formula; symmetry; functional; result
copper(II) hexafluorosilicate; P-1; r2SCAN and HSE06; "electronic permittivity 2.12; ionic permittivity 3.18; refractive index 1.45; birefringence 0.047; reflectance below the gap 0.034; electronic polarisability 5.65 Å³ per formula unit"
barium zincate; Cmcm; DFT-r2SCAN; "electronic permittivity 4.13; ionic permittivity 13.0; refractive index 2.03; birefringence 0.086; reflectance below the gap 0.116; electronic polarisability 7.55 Å³ per formula unit"
BiCoSeO6; P-31c; DFT-HSE06; "electronic permittivity 5.32; refractive index 2.31; birefringence 0.061; reflectance below the gap 0.156; electronic polarisability 14.7 Å³ per formula unit"
Mg2TeS; P3m1; r2SCAN and r2SCAN+rVV10; "electronic permittivity 4.50; ionic permittivity 2.75; refractive index 2.12; birefringence 0.016; reflectance below the gap 0.129; electronic polarisability 14.2 Å³ per formula unit"